With r2SCAN with spin–orbit coupling, we obtain for CaB3O4(OH)3·H2O (No. 14) a r2SCAN gap with the coupling of 6.39 eV.
Calculations on LiAg3O2 (Ibam) with r2SCAN meta-GGA yield a formation energy of -0.67 eV per atom.
Calculations on KN2Ta (No. 122) with LAK yield a formation energy of -1.21 eV per atom.
With r2SCAN+rVV10, we obtain for C14H8Mn2MoN12 (P-1) a hole mass (along c) of 3.8 m_e.
With r2SCAN+rVV10, we obtain for IrCoRhAl4 (Amm2) (+1% biaxial strain in the (001) plane) a density of states within about 0.2 eV of the Fermi level of 0.395 states/eV per atom, an energy relative to the unstrained cell of 3.167 meV/atom and a mean in-plane stress, positive in tension of 3.547 GPa.
With SevenNet-l3i5 (machine-learned potential), we obtain for Ba2CoNZn (No. 123) a lowest optical phonon at the zone centre (negative if imaginary) of 44.24 cm⁻¹.
Calculations on S6ScTa2 (No. 162) with r2SCAN+rVV10 yield an exfoliation energy of 21.8 meV/Å² and an exfoliation energy without the dispersion term of 4.97 meV/Å².
With r2SCAN meta-GGA, we obtain for AlNiPt (No. 107) a field gradient Vzz (Ni) of -0.28 ×10²¹ V/m², a field gradient's asymmetry (Ni) of 0.00, a quadrupole coupling size (Ni) of 1.09 MHz, a highest NQR line (Ni) of 0.545 MHz, a field gradient Vzz (Al) of 0.06 ×10²¹ V/m² and a field gradient's asymmetry (Al) of 0.00.
With r2SCAN+rVV10, we obtain for R-3m B(11-20) on top of P-4m2 InGaP2(100) [zincblende (110)] a work of separation of 2.03 J/m², a shortest distance across of 1.98 Å and an interface dipole of -0.86 eV.
With r2SCAN meta-GGA, we obtain for Ga2La3Ru2 (No. 11) a states at the Fermi level of 0.75 per eV per atom.
Calculations on TaTe2 (tantalum(IV) telluride) (No. 166) with r2SCAN+rVV10 yield a wavelength (dip in reflectance) of 450 nm and a reflectance (dip in reflectance) of 27 %.
Calculations on Cl4MnSn (No. 31) with r2SCAN+U+rVV10 yield an energy above hull of 78 meV/atom, a density of 3.33 g/cm³ and a formation energy with spin-orbit coupling of -1.305 eV/atom.
With r2SCAN+rVV10, we obtain for C10H12N4OS (No. 2) a hole mass (at 9° from [1−10]) of 2.4 m_e and a hole mass (at 14° from [110]) of 19 m_e.
Calculations on free carriers (electrons) in Ga2GeSe (No. 122) with HSE06 with spin–orbit coupling yield a Seebeck coefficient at 900 K (doping 1e+18 per cm³) of -355 μV/K, a Seebeck coefficient at 900 K (doping 1e+19 per cm³) of -208 μV/K and a Seebeck coefficient at 900 K (doping 1e+20 per cm³) of -168 μV/K.
With r2SCAN meta-GGA, we obtain for Ru7Ta (No. 187) a rms displacement along one axis at 0 K (Ta) of 0.028 Å and a rms displacement along one axis at 0 K (Ru) of 0.031 Å.
With r2SCAN meta-GGA, we obtain for AgAuLa6 (No. 139) a bulk modulus of 38 GPa.